Simulation summary

GdMgCuAs2 (P3m1, No. 156) by DFT (r2SCAN) -> largest local spin moment inside an integration sphere 7.00 Bohr magnetons
VFe6Al5 (P2/m, No. 10) by DFT (r2SCAN) -> largest local spin moment inside an integration sphere 2.08 Bohr magnetons, energy of the most stable non-altermagnetic spin configuration with respect to the most stable altermagnetic one -30 meV per magnetic atom
NaTiF4 (Pbcn) by r²SCAN+U -> largest local spin moment inside an integration sphere 0.69 Bohr magnetons, energy of the most stable non-altermagnetic spin configuration with respect to the most stable altermagnetic one 0.0 meV per magnetic atom
Mn2RuIr (P4/mmm) by DFT (r2SCAN) -> largest local spin moment inside an integration sphere 3.38 Bohr magnetons, mean spin-splitting energy over the uppermost 1 eV of the occupied bands 0.145 eV, mean spin splitting ⟨ΔE_s⟩ of the empty bands (lowest 1 eV) 0.11 eV, energy of the most stable non-altermagnetic spin configuration with respect to the most stable altermagnetic one 13 meV per magnetic atom